[PET-OMAD-S (machine-learned potential)] AuAg2Sb4 (C2/m): cell volume = 328.2 Å³, number of atoms in the cell = 14
[HSE06+D3] B6P (R-3m): unit cell volume (hexagonal axes, 42 atoms) = 355.7 Å³
[PBE+D3(BJ)] trigonal W2Mo2SSe7 (#156): volume of the conventional unit cell = 233.7 Å³, number of formula units Z = 1, volume per atom = 19.48 Å³
[DFT-LDA] SrPdIn2Ga2 (Cmc21): unit cell volume (Z = 4) = 506.9 Å³
[r2SCAN meta-GGA] hexagonal SmRu3B2 (#191): volume of the conventional unit cell = 79.56 Å³, number of atoms in the cell = 6
[MACE-MPA-0+D3(BJ) (machine-learned potential)] monoclinic La2SiGeO7 (#8): cell volume V (22 atoms) = 335.4 Å³
[r2SCAN meta-GGA] tetragonal La2TiNbGe2 (#115): cell volume V = 142.4 Å³, number of atoms in the cell = 6
[r2SCAN meta-GGA] monoclinic Ca4Ag3PdZn2 (#5): conventional cell volume = 461.3 Å³, number of formula units Z = 2
[HSE06 hybrid DFT] tetragonal barium diselenide (#140): unit cell volume (Z = 4) = 379.6 Å³
[DFT (PBEsol)] rhombohedral AlGa4NAs4 (#160): unit cell volume (hexagonal axes, 30 atoms) = 602.4 Å³
[DFT-LDA] tetragonal CsKMg2Sb2 (#99): cell volume V = 194.6 Å³, number of formula units Z = 1
[r2SCAN meta-GGA] tetragonal Ni5PtZn2 (#115): unit cell volume (Z = 1) = 94.00 Å³, volume per atom = 11.75 Å³